DFT results

* Mo2SiC in Imm2: r2SCAN meta-GGA density 8.052 g/cm³, mean distance to the nearest neighbour 2.157 Å, lattice constant a 2.983 Å, lattice constant b 7.026 Å, lattice constant c 4.566 Å, mean distance from the Mo site to its 2 nearest neighbours 2.310 Å
* Mg2CdS3 in Fdd2: G0W0 with spin-orbit coupling calculated band gap 4.3 eV
* 6H-SiC(0001)/PdCoO2 interface: r²SCAN with HSE06 band edges (remark: this method failed its lab check) electron barrier 1.73 eV, hole barrier 1.18 eV
* Li3RhO4 in C2/m: r2SCAN meta-GGA distance to the next valence band of its spin 0.12 eV
* KZn4SbO7 in P63mc: r2SCAN meta-GGA (remark: without LO-TO splitting) top optical phonon 700 cm⁻¹
* ScTi2Zn6 in P6/mmm: r2SCAN meta-GGA field gradient Vzz (Sc) -3.08 ×10²¹ V/m², field gradient's asymmetry (Sc) 0.00, quadrupole coupling size (Sc) 16.4 MHz, highest NQR line (Sc) 3.51 MHz, field gradient Vzz (Ti) -5.48 ×10²¹ V/m², field gradient's asymmetry (Ti) 0.00
* MgAu2Sb in P4/mmm: r2SCAN meta-GGA states at the Fermi level per eV per atom of its element (Au 5d) 0.067, states at the Fermi level per eV per atom of its element (Sb 5s) 0.025, states at the Fermi level per eV per atom of its element (Sb 5p) 0.64
* Zn0.125Mg0.875GeO3 in R-3, configurationally random alloy: HSE06 hybrid DFT calculated band gap with spin-orbit coupling 5.62 eV
* MgCaZn3O5 in Imm2: DFT (PBEsol) energy of formation -2.0 eV per atom
* LaIrInGa4 in P4/mmm: r2SCAN meta-GGA plasma frequency 4.55 eV, rms Fermi velocity 7.28 ×10⁵ m/s, resistivity times mean free path 18.2 ×10⁻¹⁶ Ω m², lowest plasma frequency 3.43 eV, highest plasma frequency 5.02 eV, resistivity times mean free path along best axis 14.8 ×10⁻¹⁶ Ω m²
* corundum-type V2O3: r2SCAN meta-GGA cohesive energy 6.21 eV per atom [expt.: cohesive energy 6.21 eV per atom (heats of formation)]
* Lu2CrO6 in I-42m, keeping the Lu2MoO6 lattice: TASK calculated smallest direct gap 3.154 eV